Calculated properties

r²SCAN+U run on monoclinic LaTi(PO₄)₂ (C2, #5) finished: Ps = 13.1 μC/cm2, barrier height for polarisation switching, upper bound = 3.6 meV atom⁻¹
r²SCAN+rVV10 run on trigonal Mg₅Te₄S (P3m1, #156) finished: Ps = 45.1 μC/cm2, barrier height for polarisation switching, upper bound = 110 meV atom⁻¹, upper limit on the depth of the polar energy well = 69.6 meV atom⁻¹, upper bound on the ideal switching field = 47.5 MV/cm, energy of the nonpolar reference structure relative to the polar phase = 69.6 meV atom⁻¹
r2SCAN run on Zr6O11 (Pmm2) finished: Ps = 3.7 μC/cm2, barrier height for polarisation switching, upper bound = 29.7 meV atom⁻¹, upper limit on the depth of the polar energy well = 29.7 meV atom⁻¹, upper bound on the ideal switching field = 201 MV/cm, energy of the nonpolar reference structure relative to the polar phase = 29.7 meV atom⁻¹
r2SCAN run on tetragonal Ba₂Gd₂O₅ (P4mm, #99) finished: Ps = 30.6 μC/cm2, barrier height for polarisation switching, upper bound = 11.9 meV atom⁻¹, upper limit on the depth of the polar energy well = 11.9 meV atom⁻¹, upper bound on the ideal switching field = 5.1 MV/cm, energy of the nonpolar reference structure relative to the polar phase = 11.9 meV atom⁻¹
r2SCAN run on monoclinic BaSrHfZrO₆ (P2₁, #4) finished: Ps = 3.2 μC/cm2, barrier height for polarisation switching, upper bound = 0.1 meV atom⁻¹, upper limit on the depth of the polar energy well = 0.1 meV atom⁻¹, energy of the nonpolar reference structure relative to the polar phase = 0.1 meV atom⁻¹
r2SCAN run on La2ZnSnS5 (Cmc21) finished: Ps = 29.4 μC/cm2, barrier height for polarisation switching, upper bound = 57.8 meV atom⁻¹, upper limit on the depth of the polar energy well = 55.6 meV atom⁻¹, upper bound on the ideal switching field = 35.8 MV/cm, energy of the nonpolar reference structure relative to the polar phase = 55.6 meV atom⁻¹
r2SCAN run on monoclinic CoMo₂S₄ (C2/c, #15) finished: Ps = 0.0 μC/cm2
r²SCAN+U run on BaNdFe2O5 (Pmma) finished: Ps = 0.0 μC/cm2
r²SCAN+rVV10 run on orthorhombic tin monoxide (Pmn2₁, #31) finished: Ps = 106 μC/cm2, barrier height for polarisation switching, upper bound = 86.1 meV atom⁻¹, upper limit on the depth of the polar energy well = 86.1 meV atom⁻¹, upper bound on the ideal switching field = 10.7 MV/cm, energy of the nonpolar reference structure relative to the polar phase = 86.1 meV atom⁻¹